First-principles data

* yttrium oxytelluride in P6_3/mmc: r2SCAN meta-GGA unit cell volume (10 atoms) 190.1 Å³, volume per atom 19.01 Å³
* GaAsO4 in C2221: MACE-MPA-0+D3(BJ) (machine-learned potential) unit cell volume 370.9 Å³, number of atoms in the cell 24
* O4TiV in P2_1/m: SevenNet-l3i5 (machine-learned potential) unit cell volume (12 atoms) 203.3 Å³
* B3NPAs in P3m1: DFT (PBE) unit cell volume (6 atoms) 63.69 Å³
* AlCuNi in F-43m: EAM (force field) unit cell volume 186.1 Å³, number of formula units Z 4
* NiSb2W in P6_3/mmc: BEEF-vdW unit cell volume (8 atoms) 154.5 Å³
* 2H-WTe2 in P63/mmc: r2SCAN+rVV10 unit cell volume 155.1 Å³, number of atoms in the cell 6, volume per atom 25.84 Å³
* Mg4NiSc5 in P4/mmm: MACE-MPA-0 (machine-learned potential) unit cell volume (Z = 1) 221.5 Å³
* In4LuNi2Y in Amm2: HSE06 hybrid DFT unit cell volume (16 atoms) 325.4 Å³
* Al2Sc in P6/mmm: DFT (PBEsol) unit cell volume 53.89 Å³, number of formula units Z 1
* CuC2NH2Br in P-1: rev-vdW-DF2 unit cell volume (Z = 2) 190.9 Å³
* AsBi2Cs3F18 in P-3: DFT-LDA unit cell volume 386.9 Å³, number of atoms in the cell 24, volume per atom 16.12 Å³
* Fe6NiPd5 in Immm: r2SCAN meta-GGA unit cell volume (Z = 2) 319.1 Å³
* Ti2Cu3 in I4/mmm: HSE06 hybrid DFT unit cell volume 139.1 Å³, number of atoms in the cell 10, volume per atom 13.91 Å³
* ordered Sn0.5Ge0.5O2 in P2_1/c: PET-OMat-S (machine-learned potential) unit cell volume 123.0 Å³, number of atoms in the cell 12
* BaSrAg2Ga6 in Amm2: SOGGA unit cell volume 424.4 Å³, number of atoms in the cell 20, volume per atom 21.22 Å³